DFT results

Within DFT-r2SCAN, La2SH4 (R-3m) is found to have a volume of the unit cell (hexagonal axes) of 308.9 Å³ and a number of atoms in the cell of 21.

InGaB2Sb4 (P1) was studied in MACE-MPA-0 (machine-learned potential), where its volume of the conventional unit cell equals 593.7 Å³, its number of atoms in the cell equals 24 and its volume per atom equals 24.74 Å³.

Ge6TeSe5 (Cm) was studied in DFT-PBEsol, where its volume of the conventional unit cell (24 atoms) equals 541.1 Å³.

Within DFT-r2SCAN, Zr4GaSi3 (Cm) is found to have a volume of the conventional unit cell of 288.0 Å³, a number of formula units Z of 2 and a volume per atom of 18.00 Å³.

Within DFT-r2SCAN, Li2In3 (I4/mmm) is found to have a unit cell volume (10 atoms) of 213.0 Å³.

AgTaNbMo3 (Cmm2) was studied in DFT-r2SCAN, where its cell volume V equals 199.1 Å³ and its number of formula units Z equals 2.

Within r2SCAN+rVV10, W3MoS8 (P-6m2) is found to have a cell volume V of 217.3 Å³ and a number of atoms in the cell of 12.

Within DFT-PBE, GaSn3 (Fm-3m) is found to have a conventional cell volume (Z = 4) of 419.2 Å³.

Within OFR2, RbNiSe2 (I-4m2) is found to have a unit cell volume (8 atoms) of 197.0 Å³.

TaVO5 (Cmmm) was studied in PET-OMAD-S (machine-learned potential), where its volume of the conventional unit cell (Z = 4) equals 480.0 Å³.

Within r2SCAN+U+rVV10, K2TlTiCl6 (P-1) is found to have a conventional cell volume (Z = 1) of 289.4 Å³.

LaAlMnO5 (P31) was studied in PBE+U, where its unit cell volume (24 atoms) equals 334.8 Å³.

Au2CdSiTe4 (I-42m) was studied in PBEsol+D3(BJ), where its volume of the conventional unit cell (Z = 2) equals 465.2 Å³ and its volume per atom equals 29.08 Å³.

Within SevenNet-0 (machine-learned potential), InB4N5 (R3m) (remark: doubtful: it relaxed to a cell whose proportions differ from the given one's by over 8%) is found to have a volume of the conventional unit cell (hexagonal axes) of 221.5 Å³, a number of atoms in the cell of 30 and a volume per atom of 7.385 Å³.

Within EAM (force field), PdPt3 (Pmmm) is found to have a cell volume of 59.61 Å³ and a number of atoms in the cell of 4.

NiSi2 (Fm-3m) was studied in PET-MAD-S 1.6 (machine-learned potential), where its unit cell volume (Z = 4) equals 154.9 Å³.